compound; symmetry; case; theory; remark; result
TiNbP2; P-3m1; -; MS2; -; "density of states within about 0.2 eV of the Fermi level 0.737 states/eV per atom; mean Fermi velocity 3.095 10⁵ m/s"
cubic MgZrNi2; Fm-3m; -; SCAN; -; "density of states within about 0.2 eV of the Fermi level 0.666 states/eV per atom; mean Fermi velocity 5.002 10⁵ m/s"
tetragonal Co3Ni2; P4/mmm; +0.75% (110) biaxial strain; HSE03; -; "density of states within about 0.2 eV of the Fermi level 0.456 states/eV per atom; spin polarisation near the Fermi level -53.30 %; largest spin moment on one atom 2.121 μB"
orthorhombic Ir3Pd; Pmmn; keeping the Co3Pd lattice; HSEsol; -; density of states within about 0.2 eV of the Fermi level 0.992 states/eV per atom
tetragonal HfIrAg2; P4/mmm; -; rev-vdW-DF2; -; "density of states within about 0.2 eV of the Fermi level 0.789 states/eV per atom; mean Fermi velocity 3.462 10⁵ m/s"
rhombohedral BaHfP2; R-3m; -; LDA; -; "density of states within about 0.2 eV of the Fermi level 0.198 states/eV per atom; mean Fermi velocity 5.742 10⁵ m/s"
tetragonal CaGdSeS; P4mm; -; r2SCAN+SOC; not the ground state; "density of states within about 0.2 eV of the Fermi level 0.390 states/eV per atom; largest spin moment on one atom 6.772 μB; largest orbital moment on one atom, in size 0.049 μB"
cubic BaTiS3 (barium titanium trisulfide); Pm-3m; -; TM; -; density of states within about 0.2 eV of the Fermi level 0.206 states/eV per atom
Mo2GaC MAX phase; P63/mmc; +2% biaxial strain in the (0001) plane, other dimensions held; TASK; -; density of states within about 0.2 eV of the Fermi level 0.536 states/eV per atom
Ti6N; P-31m; +1% biaxial strain in the (0001) plane; HSE06; -; "density of states within about 0.2 eV of the Fermi level 0.442 states/eV per atom; energy relative to the unstrained cell 3.049 meV/atom; mean in-plane stress, positive in tension 3.164 GPa"
tetragonal CaAuZn3; I4mm; (100)-oriented surface, 8.1 Å slab; PBEsol; -; density of states within about 0.2 eV of the Fermi level 0.486 states/eV per atom
tetragonal BaPtCd3; I4mm; -; r2SCAN; -; density of states within about 0.2 eV of the Fermi level 0.466 states/eV per atom
monoclinic NbWTe4; Cm; 2D slab, 1-layer; rev-vdW-DF2; -; density of states within about 0.2 eV of the Fermi level 0.713 states/eV per atom
tetragonal Cu3Ir; I4/mmm; -; r2SCAN+rVV10; -; "density of states within about 0.2 eV of the Fermi level 0.725 states/eV per atom; mean Fermi velocity 2.486 10⁵ m/s"
RePtSe2Te2; P-3m1; -; rVV10; -; "density of states within about 0.2 eV of the Fermi level 0.502 states/eV per atom; spin polarisation near the Fermi level 57.88 %; shear modulus (Hill average) 25.62 GPa; Young's modulus (Hill average) 65.72 GPa; elastic constant C11 122.2 GPa; elastic constant C12 45.53 GPa"
Mg2Pd4Sn3; -; slab model of the (001) surface, ~9 Å slab cut parallel to {0001} of the hexagonal parent structure, with Si occupying the outermost Sn sites; MVS; -; density of states within about 0.2 eV of the Fermi level 0.386 states/eV per atom
tetragonal Ru8Ge; I4/mmm; -; PBEsol; -; density of states within about 0.2 eV of the Fermi level 0.862 states/eV per atom
rhombohedral In3Al2P4Sb; R3m; +1.5% (0001) biaxial strain; PBEsol; -; "density of states within about 0.2 eV of the Fermi level 0.043 states/eV per atom; energy relative to the unstrained cell 4.222 meV/atom; mean in-plane stress, positive in tension 1.833 GPa"
tetragonal ZrRu5Si4; P4/mmm; +1.12% shear deformation between [001] and [100]; mBEEF; -; density of states within about 0.2 eV of the Fermi level 0.354 states/eV per atom
FeCo3Ni3; I4mm; -; LDA; -; "density of states within about 0.2 eV of the Fermi level 0.995 states/eV per atom; spin polarisation near the Fermi level -45.80 %; largest spin moment on one atom 2.304 μB"
tetragonal TiFe3Al2; P4/mmm; -3.6% (001) biaxial strain; MS2; -; "density of states within about 0.2 eV of the Fermi level 0.512 states/eV per atom; spin polarisation near the Fermi level -7.94 %; largest spin moment on one atom 0.979 μB; energy relative to the unstrained cell 1.325 meV/atom; mean in-plane stress, positive in tension -9.509 GPa"
Mn2AlInN; P4/mmm; -; PBEsol; -; "density of states within about 0.2 eV of the Fermi level 0.626 states/eV per atom; spin polarisation near the Fermi level -26.75 %; largest spin moment on one atom 2.629 μB; magnetocrystalline anisotropy (positive for an easy axis) 0.246 meV/atom; magnetocrystalline anisotropy per volume (positive for an easy axis) 3.106 MJ/m³; orbital moment of the most magnetic element 0.016 μB"
orthorhombic FeNi5; Cmmm; (010)-oriented surface, 20.8 Å slab; HSE06; -; "density of states within about 0.2 eV of the Fermi level 0.270 states/eV per atom; spin polarisation near the Fermi level -12.14 %; largest spin moment on one atom 3.462 μB"
TaVSi4; Cm; on the lattice of TaNbSi4; HISS; -; density of states within about 0.2 eV of the Fermi level 0.395 states/eV per atom